DFT results

PBEsol gives orthorhombic Rh5 Ti1 in Cmmm (+2% uniaxial strain along [001]) a lowest zone-centre optic mode frequency (negative when imaginary) of 132.7 cm^-1.
PET-OMat-S (machine-learned potential) gives hexagonal Pd2Ge in P-62m (-1% biaxial strain in the (0001) plane) a lowest zone-centre optic mode frequency (negative when imaginary) of 50.81 cm^-1.
SevenNet-0 (machine-learned potential) predicts that NaCuHgSnSSe3 in P1 has a lowest zone-centre optic mode frequency (negative when imaginary) of 24.84 cm^-1.
PBEsol gives monoclinic Ba2 La1 Nb1 O6 in C2/m a lowest zone-centre optic mode frequency (negative when imaginary) of 64.23 cm^-1, a mean high-frequency relative permittivity of 4.938 and an orientationally averaged refractive index in the long-wavelength limit of 2.222.
PET-OMAD-S (machine-learned potential) predicts that Al3Au2Zn in P4/mmm has a lowest zone-centre optic mode frequency (negative when imaginary) of 42.99 cm^-1.
LDA gives rhombohedral ordered Bi2Se0.5Te2.5 in R-3m a lowest zone-centre optic mode frequency (negative when imaginary) of 20.37 cm^-1.
r2SCAN gives MnFe3 in P63/mmc a lowest zone-centre optic mode frequency (negative when imaginary) of 46.88 cm^-1.
r²SCAN+D3(BJ)-ATM gives Na2MgSnSe4 in I-4 (at 2 GPa) a lowest zone-centre optic mode frequency (negative when imaginary) of 59.50 cm^-1, a mean high-frequency relative permittivity of 4.952, an orientationally averaged refractive index in the long-wavelength limit of 2.225 and a ne − no of -0.051.
r2SCAN predicts that CaCu2SiSe4 in I-42m has a lowest zone-centre optic mode frequency (negative when imaginary) of 38.89 cm^-1, a mean high-frequency relative permittivity of 6.993 and an orientationally averaged refractive index in the long-wavelength limit of 2.644.
PBEsol predicts that cubic Ba2 Ga1 O6 Sb1 in Fm-3m has a lowest zone-centre optic mode frequency (negative when imaginary) of 115.7 cm^-1.
PBEsol predicts that PdSb2 in Pnnm has a lowest zone-centre optic mode frequency (negative when imaginary) of 69.38 cm^-1.
PET-OMat-S (machine-learned potential) predicts that tetragonal Ga1 Rh2 Ti1 in I4/mmm has a lowest zone-centre optic mode frequency (negative when imaginary) of 137.4 cm^-1.
r²SCAN+D3(BJ) predicts that trigonal S1 Se1 Te2 Zr2 in P3m1 (-1% uniaxial strain along [11-20]) has a lowest zone-centre optic mode frequency (negative when imaginary) of 23.73 cm^-1.
MACE-MPA-0+D3(BJ) (machine-learned potential) gives trigonal Al2 O6 Sn1 Sr1 in P-3m1 a lowest zone-centre optic mode frequency (negative when imaginary) of 89.94 cm^-1.
HSE06 predicts that MgHf3As4 in Pm-3m has a lowest zone-centre optic mode frequency (negative when imaginary) of 43.55 cm^-1.
r²SCAN+D4 predicts that orthorhombic As1 Cs2 Li4 Sb1 in Pmm2 has a lowest zone-centre optic mode frequency (negative when imaginary) of 29.79 cm^-1.